First-principles data

MgTi4Ru5 in P4/mmm, tetragonal | r2SCAN meta-GGA | energy above hull (E_hull) 12 meV atom⁻¹ | atomisation energy per atom 5.87 eV/atom | electronic density of states at the Fermi level N(E_F) 0.43 per eV per atom | bare electronic specific heat coefficient γ 10.1 mJ/(mol K²) | ρ_calc 8.23 g/cm3
Sc8Fe2Ga in C2/m | r2SCAN meta-GGA | energy above hull (E_hull) 146 meV atom⁻¹ | atomisation energy per atom 4.08 eV/atom | electronic density of states at the Fermi level N(E_F) 0.57 per eV per atom | bare electronic specific heat coefficient γ 14.9 mJ/(mol K²) | ρ_calc 3.86 g/cm3